Formula & Space group & Functional & Thermal pressure coefficient along the a axis at 300 K [MPa/K] & Thermal pressure coefficient along the b axis at 300 K [MPa/K] & Compressive thermal stress along c per unit temperature rise in a fixed cell at 300 K [MPa/K] \\
\hline
Ca2Zr7O16 & R-3, No. 148 & r²SCAN & 4.4 & 4.4 & 4.4 \\
ordered Ge0.75Si0.25 & P-4m2, No. 115 & r²SCAN & 1.2 & 1.2 & 1.2 \\
β-PbO2 & - & r²SCAN & 1.6 & 1.6 & 2.6 \\
1T-Ta2CS2 & P-3m1 & r²SCAN+rVV10 & 2.6 & 2.6 & 0.73 \\